When MoZrTiSi6 (P2) is calculated with GGA-PBEsol, the cell volume V (Z = 1) is 129.4 Å³.

When TaTiC (P3m1) is calculated with GGA-PBEsol, the cell volume V (3 atoms) is 39.38 Å³.

When InZrSc (I4mm) is calculated with HSE, the cell volume V is 137.6 Å³ and the number of formula units Z is 2.

We ran r²SCAN on NiNb2O6 (P42/mnm) and found that its cell volume V (18 atoms) is 202.7 Å³.

When CdMgNa2Cl6 (R3) is calculated with r²SCAN, the cell volume V (hexagonal axes) is 701.7 Å³, the number of formula units Z is 3 and the volume per atom is 23.39 Å³.

When Os2LaB2 (Fddd) is calculated with r²SCAN, the cell volume V is 615.3 Å³ and the number of formula units Z is 8.

When Te3SeO8 (P-1) is calculated with r2SCAN+D4, the cell volume V (Z = 2) is 353.0 Å³ and the volume per atom is 14.71 Å³.

When Sc2AlO6B (P2_1/m) is calculated with r²SCAN, the cell volume V is 224.0 Å³, the number of atoms in the cell is 20 and the volume per atom is 11.20 Å³.

We ran r²SCAN on Ir2Sc2Sr3O12 (P4_2/n) and found that its cell volume V is 500.1 Å³, its number of formula units Z is 2 and its volume per atom is 13.16 Å³.

We ran BEEF-vdW on Sn2Se3Te (Pmn2_1) and found that its cell volume V is 365.7 Å³ and its number of formula units Z is 2.

When VGaLi2O4 (I-4m2) is calculated with r2SCAN+U, the cell volume V is 139.8 Å³ and the number of atoms in the cell is 16.

When WTaCsO6 (Imma) is calculated with r²SCAN, the cell volume V (36 atoms) is 560.9 Å³ and the volume per atom is 15.58 Å³.

We ran r²SCAN on Y4Al5Zn (Amm2) and found that its cell volume V (Z = 2) is 446.5 Å³.

We ran LDA on TiMgO3 (C2/m) and found that its cell volume V (Z = 4) is 222.2 Å³.

We ran rMS-RPBEl on PbCuRh2 (Fm-3m) and found that its cell volume V (16 atoms) is 245.6 Å³.

When In2B2AsP3 (Pm) is calculated with GGA-PBEsol, the cell volume V is 144.1 Å³ and the number of formula units Z is 1.

When AuSr2O2Br (R-3m) is calculated with r2SCAN+D3(BJ)-ATM, the cell volume V (hexagonal axes) is 412.6 Å³, the number of atoms in the cell is 18 and the volume per atom is 22.92 Å³.

When ScNiBa2GeO3 (P4/nmm) is calculated with r2SCAN+rVV10, the cell volume V (16 atoms) is 281.8 Å³.

We ran SevenNet-0+D3(BJ) (machine-learned potential) on AuBiH2F2 (R3m) and found that its cell volume V (hexagonal axes) is 298.3 Å³ and its number of formula units Z is 3.

We ran GFN1-xTB (tight binding) on ordered Si0.5Ge0.25Sn0.25 (Cm) and found that its cell volume V is 397.2 Å³ and its number of atoms in the cell is 16.

When Rh3Ta2Y (P4/mmm) is calculated with BEEF-vdW, the cell volume V (Z = 1) is 107.2 Å³ and the volume per atom is 17.87 Å³.

When AcLuO3 (I4/mcm) is calculated with GGA-PBEsol, the cell volume V is 297.8 Å³ and the number of formula units Z is 4.

When Al2RhCo (P4/mmm) is calculated with GGA-PBE, the cell volume V is 50.42 Å³ and the number of atoms in the cell is 4.

When Sn3Ga3Au2Ir2 (Pm) is calculated with LDA, the cell volume V (10 atoms) is 189.2 Å³.

We ran r²SCAN on Li3AsO4 (I-42m) and found that its cell volume V is 165.6 Å³ and its number of atoms in the cell is 16.

When beta′-CuZn is calculated with LDA, the cell volume V is 23.79 Å³ and the number of formula units Z is 1.

We ran r2SCAN+rVV10 on CrTeCl (Pmmn) and found that its cell volume V (Z = 2) is 146.6 Å³.

We ran LDA on CaNaAs (F-43m) and found that its cell volume V is 312.3 Å³ and its number of formula units Z is 4.

When InAg (P-1) is calculated with GGA-PBEsol, the cell volume V (Z = 2) is 82.08 Å³.

We ran SevenNet-0 (machine-learned potential) on Ba3Nb2SnO9 (P-3m1) and found that its cell volume V is 219.7 Å³, its number of formula units Z is 1 and its volume per atom is 14.65 Å³.

We ran GGA-PBE on Pd (Fm-3m) and found that its cell volume V (4 atoms) is 61.48 Å³.

When Rh4ZrMg2Ge (P4/mmm) is calculated with r2SCAN+SOC, the cell volume V (8 atoms) is 119.8 Å³ and the volume per atom is 14.97 Å³.